Compound; Space group; Method; Result
TiVCN; P3m1; PBE; "resistivity times mean free path, ρλ (in the basal plane) 24.68 10⁻¹⁶ Ω m²; resistivity times mean free path, ρλ (along c) 12.27 10⁻¹⁶ Ω m²"
La2Hf3N6; I4/mmm; r2SCAN; "density 9.31 g/cm³; cohesive energy 6.69 eV/atom; states at Fermi level 0.01 per eV per atom"